DFT results

Task: estimate the DFT (PBEsol) result for Na4Br3F [Pm-3m].
Answer: volume of the conventional unit cell (8 atoms) 188.5 Å³ and volume per atom 23.56 Å³

Q: What does HSE06 hybrid DFT give for Cu2SiTe3 [Cc]?
A: The volume of the conventional unit cell is 631.2 Å³, the number of atoms in the cell is 24 and the volume per atom is 26.30 Å³.

Q: What does r2SCAN+D4 give for P2BrCl7 [Cm]?
A: The volume of the conventional unit cell is 582.4 Å³ and the number of atoms in the cell is 20.

Task: estimate the DFT-LDA result for CaAgAs [P63/mmc].
Answer: volume of the conventional unit cell (6 atoms) 125.1 Å³

Task: estimate the r2SCAN meta-GGA result for Hg4Mg3Se2Te5 [R3m].
Answer: volume of the conventional unit cell (hexagonal axes, Z = 3) 1377 Å³ and volume per atom 32.79 Å³

Q: What does HSE06 hybrid DFT give for InN [P63/mmc]?
A: The volume of the conventional unit cell (Z = 2) is 51.27 Å³.

Q: What does DFT-LDA give for CsRbCa2AsSb [P4mm]?
A: The volume of the conventional unit cell is 217.6 Å³ and the number of formula units Z is 1.

Q: What does r2SCAN meta-GGA give for ErCoGe2 [Cmcm]?
A: The volume of the conventional unit cell is 274.4 Å³ and the number of atoms in the cell is 16.

Q: What does r2SCAN+rVV10 give for CaCdCu4O6 [P21/m]?
A: The volume of the conventional unit cell is 281.6 Å³ and the number of atoms in the cell is 24.

Q: What does LAK give for Li2IBr [P4/mmm]?
A: The volume of the conventional unit cell is 99.98 Å³, the number of formula units Z is 1 and the volume per atom is 24.99 Å³.

Task: estimate the mBEEF result for CaNiGeSi2 [I4mm].
Answer: volume of the conventional unit cell (Z = 2) 165.9 Å³ and volume per atom 16.59 Å³

Q: What does PET-OMat-S (machine-learned potential) give for BaLa2Cl8 [C2/m]?
A: The volume of the conventional unit cell (Z = 2) is 611.7 Å³ and the volume per atom is 27.81 Å³.

Q: What does PET-MAD-S 1.6 (machine-learned potential) give for CdTl4Sb4Se [R3m]?
A: The volume of the conventional unit cell (hexagonal axes, 30 atoms) is 1073 Å³ and the volume per atom is 35.78 Å³.

Task: estimate the r2SCAN+SOC result for Ba2Ir [P63mc].
Answer: volume of the conventional unit cell 262.0 Å³, number of atoms in the cell 6 and volume per atom 43.67 Å³

Q: What does SevenNet-0 (machine-learned potential) give for hexagonal Ti3Sn?
A: The volume of the conventional unit cell is 144.3 Å³, the number of atoms in the cell is 8 and the volume per atom is 18.03 Å³.

Q: What does r2SCAN+rVV10 give for Hg3Cd8RuTe12 [P1]?
A: The volume of the conventional unit cell (Z = 1) is 813.8 Å³.

Q: What does DFT (PBEsol) give for Pt8Zn4Si3Ge [Cm]?
A: The volume of the conventional unit cell is 498.8 Å³, the number of formula units Z is 2 and the volume per atom is 15.59 Å³.

Task: estimate the r2SCAN+rVV10 result for Cs2PdAt6 [I4/mmm].
Answer: volume of the conventional unit cell 777.2 Å³ and number of atoms in the cell 18

Task: estimate the DFT-LDA result for Li4CuNBrCl [Imm2].
Answer: volume of the conventional unit cell (16 atoms) 244.0 Å³

Task: estimate the r2SCAN+D3(BJ) result for In3B5N8 [P3m1].
Answer: volume of the conventional unit cell 181.7 Å³ and number of formula units Z 1

Q: What does MACE-MPA-0+D3(BJ) (machine-learned potential) give for MgZn2O3 [Ama2]?
A: The volume of the conventional unit cell (24 atoms) is 356.0 Å³.

Task: estimate the revPBE+D3 result for Ti5Ge3 [P63/mcm].
Answer: volume of the conventional unit cell 243.4 Å³ and number of atoms in the cell 16

Q: What does r2SCAN meta-GGA give for Ni2CoTaO6 [R3]?
A: The volume of the conventional unit cell (hexagonal axes, 30 atoms) is 306.3 Å³.

Q: What does r2SCAN meta-GGA give for Y2MgCo9 [R3m]?
A: The volume of the conventional unit cell (hexagonal axes) is 508.0 Å³ and the number of formula units Z is 3.